Simulation summary

- SrCu2Au10 in Fmmm: r²SCAN E_above_hull 14 meV/atom, cohesive energy Ec 3.60 eV atom⁻¹, N(EF) 0.24 per eV per atom, γ_bare 7.3 mJ/(mol K²), density ρ 15.27 g/cm³, ΔHf (incl. SOC) -0.229 eV atom⁻¹